Calculated properties

At the PBEsol level, TaFe3 (space group Pm-3m, no. 221) shows an elastic constant C12 of 217.9 GPa, an elastic constant C44 of 140.1 GPa, a largest spin moment on one atom of 1.034 μB, a Poisson's ratio (Hill average) of 0.342, a longitudinal speed of sound in a polycrystal of 5.465 km/s and a transverse speed of sound in a polycrystal of 2.679 km/s.